* Tl2CrBr4 (I4/mmm): r2SCAN+U+rVV10 magnetisation 0.21 T, spin polarisation at Fermi level 100 %
* Fe3Pt4Ag (P4/mmm): r²SCAN magnetisation 1.11 T, spin polarisation at Fermi level -52 %
* MgTaCo$_4$ (#216): r²SCAN magnetisation 0.78 T, spin polarisation at Fermi level -60 %
* YbOsO3 (Cmcm): r²SCAN magnetisation 0.13 T, spin polarisation at Fermi level -82 %